Computed values

Ge2 Hf3 Ni4 Si2 [C2/m, #12] by BEEF-vdW -> DOS within ~0.4 eV of E_F 0.371 states/eV per atom
monoclinic lanthanum scandium borate [C2/c, #15] by DFT (r2SCAN) -> average on-site force constant of La 171 N/m, average on-site force constant of Sc 261 N/m, average on-site force constant of B 611 N/m, average on-site force constant of O 322 N/m
As1 Ni3 Zn2 [R-3m, #166] by DFT (r2SCAN) -> DOS at the Fermi level 0.60 per eV per atom
La2 O2 P2 Pd1 Rh1 [P-4m2, #115] by DFT (r2SCAN) -> interband ε_2 at 0.5 eV 12, interband ε_2 at 0.75 eV 9.3, interband ε_2 at 1 eV 4.3, interband ε_2 at 1.25 eV 1.9, interband ε_2 at 1.5 eV 1.0, interband ε_2 at 2 eV 4.5
TaMn3 [P3m1] by DFT (r2SCAN) -> elastic tensor component C11 239 GPa, elastic tensor component C12 18.1 GPa, elastic tensor component C13 44.3 GPa, elastic tensor component C33 277 GPa, elastic tensor component C44 94.4 GPa, elastic tensor component C14 1.5 GPa
F1 Se1 [P1, #1] by r²SCAN + spin-orbit coupling -> bandgap (r2SCAN, SOC included) 1.41 eV
Ir2 La6 Ru1 [P21/c, #14] by DFT (r2SCAN) -> V/N 31 Å³ per atom
beta-hafnium nitride bromide [R-3m, #166] by r²SCAN+rVV10 -> V_zz at the Hf nucleus 10.5 ×10²¹ V/m², η of the EFG at Hf 0.00, size of the Hf NMR quadrupolar coupling C_Q 857 MHz, frequency of the uppermost Hf NQR line 184 MHz, V_zz at the N nucleus -0.94 ×10²¹ V/m², η of the EFG at N 0.00
C8H8Cu2Mo4N4O13 [P-1] by r²SCAN+rVV10 -> overall nucleus-to-nucleus thickness of the 2D sheet 10.87 Å, repeat distance per layer in the bulk 8.84 Å, min. interlayer contact length 2.25 Å
Sn3InO [Pm-3m] by hybrid DFT (HSE06) -> theoretical bandgap 0.0 eV
Al2 B2 Ga1 N5 [Imm2, #44] by DFT (PBEsol) -> theoretical width of the largest electronic gap close to E_F 2.640 eV, theoretical E_gap (HOMO-LUMO) 2.640 eV
F7 Sc1 Sr2 [P21/c, #14] by DFT (r2SCAN) -> average on-site force constant of Sr 126 N/m, average on-site force constant of Sc 300 N/m, average on-site force constant of F 99 N/m